DFT results

Task: estimate the DFT (r2SCAN) result for CaPtPdGe2 (space group #119).
Answer: unit cell volume 188.3 Å³ and number of atoms in the cell 10

Q: What does DFT (r2SCAN) give for GdAg3P2S8 (space group #15)?
A: The unit cell volume is 1255 Å³ and the number of atoms in the cell is 56.

Q: What does HSE06+D3 give for B2 PdAl?
A: The unit cell volume (Z = 1) is 27.12 Å³ and the volume per atom is 13.56 Å³.

Q: What does BLYP give for Sr2SnTiO6 (space group #123)?
A: The unit cell volume (10 atoms) is 134.6 Å³.

Q: What does DFT (PBEsol) give for HfIr2Zn (space group #225)?
A: The unit cell volume (16 atoms) is 243.1 Å³.

Q: What does SevenNet-l3i5 (machine-learned potential) give for CaZn2Bi2 (space group #164)?
A: The unit cell volume is 142.0 Å³ and the number of atoms in the cell is 5.

Task: estimate the DFT (PBEsol) result for LuAu2 (space group #139).
Answer: unit cell volume 115.6 Å³ and number of formula units Z 2

Task: estimate the r2SCAN+rVV10 result for Ga3Te2 (space group #156).
Answer: unit cell volume 287.0 Å³ and number of atoms in the cell 10

Task: estimate the DFT (r2SCAN) result for Lu6NiIn2 (space group #71).
Answer: unit cell volume (Z = 4) 914.4 Å³

Q: What does DFT (r2SCAN) give for AgNi2In (space group #123)?
A: The unit cell volume is 57.21 Å³ and the number of atoms in the cell is 4.

Task: estimate the DFT (PBEsol) result for Cs2PdPt2S4 (space group #12).
Answer: unit cell volume (18 atoms) 472.9 Å³ and volume per atom 26.27 Å³

Q: What does PET-OMat-S (machine-learned potential) give for AgSb3 (space group #221)?
A: The unit cell volume is 102.5 Å³ and the number of formula units Z is 1.

Task: estimate the MACE-MPA-0 (machine-learned potential) result for Lu2TaNbO8 (space group #2).
Answer: unit cell volume 290.0 Å³ and number of formula units Z 2

Task: estimate the DFT (r2SCAN) result for MnNiAl2 (space group P4/mmm).
Answer: unit cell volume (Z = 1) 50.76 Å³

Task: estimate the r2SCAN+D3(BJ) result for In2AlGaO6 (space group Cm).
Answer: unit cell volume 244.6 Å³ and number of atoms in the cell 20

Task: estimate the DFT (PBE) result for rock-salt BaS.
Answer: unit cell volume 265.4 Å³ and number of atoms in the cell 8